DFT results

r2SCAN run on Ag2YLa (space group P4/mmm) finished: principal component of the electric field gradient at the silver site = 4.95 ×10²¹ V/m², ηQ(Ag) = 0.99
r2SCAN+rVV10 run on NaPb2InCl8 (space group P2/m) finished: principal component of the electric field gradient at the sodium site = 0.45 ×10²¹ V/m², ηQ(Na) = 0.16, Na quadrupolar coupling magnitude = 1.14 MHz, frequency of the uppermost Na NQR line = 0.573 MHz, principal component of the electric field gradient at the lead site = 7.00 ×10²¹ V/m², ηQ(Pb) = 0.99
r2SCAN run on BaLa2BeS5 (space group P21/c) finished: principal component of the electric field gradient at the barium site = 4.15 ×10²¹ V/m², ηQ(Ba) = 0.64, Ba quadrupolar coupling magnitude = 23.7 MHz, frequency of the uppermost Ba NQR line = 12.6 MHz, principal component of the electric field gradient at the beryllium site = -0.119 ×10²¹ V/m², ηQ(Be) = 0.68
r2SCAN+rVV10 run on CuLuCaTe3 (space group P21/m) finished: principal component of the electric field gradient at the calcium site = -1.28 ×10²¹ V/m², ηQ(Ca) = 0.60, Ca quadrupolar coupling magnitude = 1.27 MHz, frequency of the uppermost Ca NQR line = 0.261 MHz, principal component of the electric field gradient at the lutetium site = -2.27 ×10²¹ V/m², ηQ(Lu) = 0.44